DFT results

r2SCAN+U run on Al4Cr2O9 (P-3c1, #165), T = 600 K finished: upper cut-off frequency enclosing 50% of the integrated spectral thermal conductivity κ(ω) for 100 nm grains = 145 cm⁻¹, upper cut-off frequency enclosing 90% of the integrated spectral thermal conductivity κ(ω) for 100 nm grains = 355 cm⁻¹
r2SCAN+rVV10 run on AsGeSe (C2/m, #12), T = 300 K finished: upper cut-off frequency enclosing 50% of the integrated spectral thermal conductivity κ(ω) for 100 nm grains = 62 cm⁻¹, upper cut-off frequency enclosing 90% of the integrated spectral thermal conductivity κ(ω) for 100 nm grains = 117 cm⁻¹
r2SCAN+U run on HoCrO3 (Pnma), at 300 K finished: upper cut-off frequency enclosing 50% of the integrated spectral thermal conductivity κ(ω) for 100 nm grains = 79 cm⁻¹, upper cut-off frequency enclosing 90% of the integrated spectral thermal conductivity κ(ω) for 100 nm grains = 300 cm⁻¹
r2SCAN+rVV10 run on KNa2Sb (Fm-3m), at 300 K finished: upper cut-off frequency enclosing 50% of the integrated spectral thermal conductivity κ(ω) for 100 nm grains = 57 cm⁻¹, upper cut-off frequency enclosing 90% of the integrated spectral thermal conductivity κ(ω) for 100 nm grains = 131 cm⁻¹
r2SCAN+U run on CrLaO4Sr (I4mm, #107), T = 600 K finished: upper cut-off frequency enclosing 50% of the integrated spectral thermal conductivity κ(ω) for 100 nm grains = 96 cm⁻¹, upper cut-off frequency enclosing 90% of the integrated spectral thermal conductivity κ(ω) for 100 nm grains = 398 cm⁻¹
DFT (r2SCAN) run on PrTaO4 (P21/c), at 300 K finished: upper cut-off frequency enclosing 50% of the integrated spectral thermal conductivity κ(ω) for 100 nm grains = 78 cm⁻¹, upper cut-off frequency enclosing 90% of the integrated spectral thermal conductivity κ(ω) for 100 nm grains = 315 cm⁻¹
DFT (r2SCAN) run on MgO6PdTe (P-31c, #163), T = 600 K finished: upper cut-off frequency enclosing 50% of the integrated spectral thermal conductivity κ(ω) for 100 nm grains = 114 cm⁻¹, upper cut-off frequency enclosing 90% of the integrated spectral thermal conductivity κ(ω) for 100 nm grains = 198 cm⁻¹
DFT (r2SCAN) run on Co3CuS8Sn2 (Imm2, #44), T = 300 K finished: upper cut-off frequency enclosing 50% of the integrated spectral thermal conductivity κ(ω) for 100 nm grains = 61 cm⁻¹, upper cut-off frequency enclosing 90% of the integrated spectral thermal conductivity κ(ω) for 100 nm grains = 161 cm⁻¹
r2SCAN+U run on V(SeO3)2 (P21/c), at 600 K finished: upper cut-off frequency enclosing 50% of the integrated spectral thermal conductivity κ(ω) for 100 nm grains = 58 cm⁻¹, upper cut-off frequency enclosing 90% of the integrated spectral thermal conductivity κ(ω) for 100 nm grains = 261 cm⁻¹
DFT (r2SCAN) run on C2LaLiN4 (P21/m, #11), T = 600 K finished: upper cut-off frequency enclosing 50% of the integrated spectral thermal conductivity κ(ω) for 100 nm grains = 75 cm⁻¹
DFT (r2SCAN) run on O3PdSr (Cmcm, #63), T = 600 K finished: upper cut-off frequency enclosing 50% of the integrated spectral thermal conductivity κ(ω) for 100 nm grains = 133 cm⁻¹, upper cut-off frequency enclosing 90% of the integrated spectral thermal conductivity κ(ω) for 100 nm grains = 362 cm⁻¹
r2SCAN+rVV10 run on CuO8Pt3 (R-3m, #166), T = 600 K finished: upper cut-off frequency enclosing 50% of the integrated spectral thermal conductivity κ(ω) for 100 nm grains = 87 cm⁻¹, upper cut-off frequency enclosing 90% of the integrated spectral thermal conductivity κ(ω) for 100 nm grains = 226 cm⁻¹
DFT (r2SCAN) run on perovskite CaS3Zr (Pnma, #62), T = 600 K finished: upper cut-off frequency enclosing 50% of the integrated spectral thermal conductivity κ(ω) for 100 nm grains = 56 cm⁻¹, upper cut-off frequency enclosing 90% of the integrated spectral thermal conductivity κ(ω) for 100 nm grains = 170 cm⁻¹
DFT (r2SCAN) run on AlNdO3 (R-3c, #167), T = 600 K finished: upper cut-off frequency enclosing 50% of the integrated spectral thermal conductivity κ(ω) for 100 nm grains = 263 cm⁻¹, upper cut-off frequency enclosing 90% of the integrated spectral thermal conductivity κ(ω) for 100 nm grains = 562 cm⁻¹
r2SCAN+rVV10 run on BaCaSb2Sn (Cmc21, #36), T = 300 K finished: upper cut-off frequency enclosing 50% of the integrated spectral thermal conductivity κ(ω) for 100 nm grains = 31 cm⁻¹, upper cut-off frequency enclosing 90% of the integrated spectral thermal conductivity κ(ω) for 100 nm grains = 81 cm⁻¹
r2SCAN+U run on GdFeO3 (Pnma), at 600 K finished: upper cut-off frequency enclosing 50% of the integrated spectral thermal conductivity κ(ω) for 100 nm grains = 67 cm⁻¹, upper cut-off frequency enclosing 90% of the integrated spectral thermal conductivity κ(ω) for 100 nm grains = 321 cm⁻¹
DFT (r2SCAN) run on As2Ca (P21/m, #11), T = 300 K finished: upper cut-off frequency enclosing 50% of the integrated spectral thermal conductivity κ(ω) for 100 nm grains = 73 cm⁻¹, upper cut-off frequency enclosing 90% of the integrated spectral thermal conductivity κ(ω) for 100 nm grains = 166 cm⁻¹
r2SCAN+rVV10 run on Sr3InP3 (Pnma), at 300 K finished: upper cut-off frequency enclosing 50% of the integrated spectral thermal conductivity κ(ω) for 100 nm grains = 54 cm⁻¹, upper cut-off frequency enclosing 90% of the integrated spectral thermal conductivity κ(ω) for 100 nm grains = 129 cm⁻¹
DFT (r2SCAN) run on AsMn2PSr (I4mm, #107), T = 300 K finished: upper cut-off frequency enclosing 50% of the integrated spectral thermal conductivity κ(ω) for 100 nm grains = 70 cm⁻¹, upper cut-off frequency enclosing 90% of the integrated spectral thermal conductivity κ(ω) for 100 nm grains = 178 cm⁻¹
r2SCAN+U run on F6MoW (R-3, #148), T = 300 K finished: upper cut-off frequency enclosing 50% of the integrated spectral thermal conductivity κ(ω) for 100 nm grains = 59 cm⁻¹, upper cut-off frequency enclosing 90% of the integrated spectral thermal conductivity κ(ω) for 100 nm grains = 153 cm⁻¹
r2SCAN+rVV10 run on SSe2Y2 (Immm, #71), T = 600 K finished: upper cut-off frequency enclosing 50% of the integrated spectral thermal conductivity κ(ω) for 100 nm grains = 68 cm⁻¹, upper cut-off frequency enclosing 90% of the integrated spectral thermal conductivity κ(ω) for 100 nm grains = 146 cm⁻¹
r2SCAN+rVV10 run on AgGaS4Sn (I-4, #82), T = 600 K finished: upper cut-off frequency enclosing 50% of the integrated spectral thermal conductivity κ(ω) for 100 nm grains = 35 cm⁻¹, upper cut-off frequency enclosing 90% of the integrated spectral thermal conductivity κ(ω) for 100 nm grains = 84 cm⁻¹
DFT (r2SCAN) run on In2O6Te (P321, #150), T = 300 K finished: upper cut-off frequency enclosing 50% of the integrated spectral thermal conductivity κ(ω) for 100 nm grains = 69 cm⁻¹, upper cut-off frequency enclosing 90% of the integrated spectral thermal conductivity κ(ω) for 100 nm grains = 174 cm⁻¹
r2SCAN+U run on AlCoGaO4 (P41, #76), T = 300 K finished: upper cut-off frequency enclosing 50% of the integrated spectral thermal conductivity κ(ω) for 100 nm grains = 107 cm⁻¹, upper cut-off frequency enclosing 90% of the integrated spectral thermal conductivity κ(ω) for 100 nm grains = 209 cm⁻¹